Task: estimate the HSE06 with spin–orbit coupling result for CB electrons in CaBaSiS4 [P2_1/m].
Answer: maximum PF/τ at 300 K 4.1 ×10¹⁰ W/(m K² s), maximum PF/τ at 600 K 12 ×10¹⁰ W/(m K² s) and maximum PF/τ at 900 K 22 ×10¹⁰ W/(m K² s)

Q: What does r²SCAN with spin–orbit coupling give for CB electrons in MgBaSi [Pnma] (remark: The undoped crystal's own electrons and holes change the coefficient by 10 μV/K or more up to 10¹⁸ per cm³ at 300 K, up to 10¹⁹ at 600 K and up to 10²⁰ at 900 K, and the second set's often at heavier doping and lower temperature too. Those values, of which some even have their sign reversed, hang on the gap, and on giving electrons and holes the same relaxation time. r2SCAN usually makes a gap too narrow. HSE06 gives these bands a gap of 0.37 eV)?
A: The maximum PF/τ at 300 K is 8.9 ×10¹⁰ W/(m K² s), the maximum PF/τ at 600 K is 28 ×10¹⁰ W/(m K² s) and the maximum PF/τ at 900 K is 47 ×10¹⁰ W/(m K² s).